strained cells' levels (r2SCAN, without spin-orbit coupling) predicts that Sn2Se3 (tin sesquiselenide) [Pnma] (temperature: 300, bands: hse06, carriers: electrons, doping: 19) has an electrons' deformation potential of 1.8 eV. DFT (r2SCAN) gives NiSrAs2 [Cmcm] a width of hyperbolic range of 0.00 eV and a mean interband ε2 from 800 to 2500 nm of 28. r2SCAN+rVV10 gives Bi2CaBa2 [P-3m1] a shear modulus of 8.9 GPa, a Young's modulus of 24.2 GPa, a Poisson ratio of 0.35, a density of 5.73 g/cm³, a hydrostatic bulk modulus of 27.5 GPa and a universal anisotropy index of 4.0. DFT (r2SCAN) predicts that Sc3Si5 [P-62m] has a shear modulus of 78.5 GPa, a Young's modulus of 187 GPa, a Poisson ratio of 0.19, a density of 3.42 g/cm³, a hydrostatic bulk modulus of 102 GPa and a universal anisotropy index of 0.05.